Computed values

Task: estimate the DFT-HSE06 result for Bi2 Li1 O6 Sb1 in C2/c.
Answer: magnetic moment per formula unit 0.00 μB

Q: What does r2SCAN+U+rVV10 give for Bi1 Fe2 I8 in Cm?
A: The magnetic moment is 0.00 μB per formula unit.